Computed values

[r2SCAN+rVV10] Sr3AsP2 [P-62m]: avg. Bader charge (Sr) = 1.41 e, avg. Bader charge (As) = -1.39 e, avg. Bader charge (P) = -1.42 e
[r2SCAN shifted to the HSE06 gap] LiAlSeS [Cc]: direct absorption edge (α = 1 μm⁻¹) = 4.77 eV, theoretical E_onset − E_g = 0.60 eV, direct absorption edge (α = 10 μm⁻¹) = 5.15 eV, absorption coefficient at 589 nm from direct transitions = 0.00 per μm, maximum theoretical PV efficiency for a 0.5-micrometer-thick absorber (direct absorption only) = 0.0 %
[r2SCAN meta-GGA] Zn2LaMg2 [I4/mmm], (110) plane strained biaxially by -2%: a = 4.363 angstrom, c = 11.78 angstrom, calculated density = 4.717 g/cm^3, mean distance to the closest neighbouring atom = 2.749 angstrom, minimum distance from Mg to its nearest neighbors = 2.774 angstrom, distance from magnesium to the furthest atom in its first coordination sphere = 3.140 angstrom
[PBEsol+DMFT] Ga2Ni2YC [P4/mmm]: maximum dynamically screened moment of a d shell in the paramagnetic state = 0.032 μB, maximum instantaneous local moment of a d shell = 1.027 μB, quasi-particle mass in units of the bare band mass = 1.081